Computed values

At the DFT-r2SCAN level, SrZnGa₂Si in Imm2 shows an unscreened free-carrier plasma energy ħω_p of 4.30 eV, a lowest of the three principal unscreened plasma energies of 3.06 eV, a lowest plasmon energy of 13.22 eV, a fraction of incident sunlight absorbed by an opaque specimen of 43 %, a visible transmittance T_vis at a film thickness of 10 nm of 17 % and a spectral extent of optical hyperbolicity of 0.45 eV.

According to DFT-r2SCAN, VCr₃Mn₄ in Pmmm has an unscreened free-carrier plasma energy ħω_p of 4.37 eV, a lowest of the three principal unscreened plasma energies of 3.89 eV, a lowest plasmon energy of 15.22 eV, a fraction of incident sunlight absorbed by an opaque specimen of 50 %, a visible transmittance T_vis at a film thickness of 10 nm of 29 % and a spectral extent of optical hyperbolicity of 0.00 eV.

At the DFT-r2SCAN level, Sc₂In₃Al in Cmmm shows an unscreened free-carrier plasma energy ħω_p of 4.27 eV, a lowest of the three principal unscreened plasma energies of 3.72 eV, a lowest plasmon energy of 12.95 eV, a plasmonic FOM (−Re ε/Im ε) at 633 nm of 0.10, a fraction of incident sunlight absorbed by an opaque specimen of 39 % and a visible transmittance T_vis at a film thickness of 10 nm of 19 %.

At the DFT-r2SCAN level, Y₂MgPd₅Zn₂ in P4/mbm shows an unscreened free-carrier plasma energy ħω_p of 4.10 eV, a lowest of the three principal unscreened plasma energies of 3.28 eV, a plasmonic FOM (−Re ε/Im ε) at 633 nm of 0.66, a fraction of incident sunlight absorbed by an opaque specimen of 36 %, a visible transmittance T_vis at a film thickness of 10 nm of 36 % and a spectral extent of optical hyperbolicity of 0.00 eV.

According to DFT-r2SCAN, V₄Pt₂CN in P3̄m1 has an unscreened free-carrier plasma energy ħω_p of 4.51 eV, a lowest of the three principal unscreened plasma energies of 2.75 eV, a lowest plasmon energy of 11.84 eV, a plasmonic FOM (−Re ε/Im ε) at 633 nm of 0.15, a fraction of incident sunlight absorbed by an opaque specimen of 35 % and a visible transmittance T_vis at a film thickness of 10 nm of 15 %.

At the DFT-r2SCAN level, Mg₃TaPt₁₂ in P4/mmm shows an unscreened free-carrier plasma energy ħω_p of 4.14 eV, a lowest of the three principal unscreened plasma energies of 3.33 eV, a lowest plasmon energy of 21.54 eV, a plasmonic FOM (−Re ε/Im ε) at 633 nm of 0.01, a fraction of incident sunlight absorbed by an opaque specimen of 37 % and a visible transmittance T_vis at a film thickness of 10 nm of 12 %.

According to DFT-r2SCAN, Ca₂Rh₄ZnSn₃ in P4̄m2 has an unscreened free-carrier plasma energy ħω_p of 3.90 eV, a lowest of the three principal unscreened plasma energies of 3.45 eV, a lowest plasmon energy of 12.46 eV, a plasmonic FOM (−Re ε/Im ε) at 633 nm of 0.41, a fraction of incident sunlight absorbed by an opaque specimen of 38 % and a visible transmittance T_vis at a film thickness of 10 nm of 31 %.

At the DFT-r2SCAN level, Zr₆MnAu₂ in P6̄2m shows an unscreened free-carrier plasma energy ħω_p of 2.99 eV, a lowest of the three principal unscreened plasma energies of 2.21 eV, a lowest plasmon energy of 15.00 eV, a plasmonic FOM (−Re ε/Im ε) at 633 nm of 0.13, a fraction of incident sunlight absorbed by an opaque specimen of 39 % and a visible transmittance T_vis at a film thickness of 10 nm of 27 %.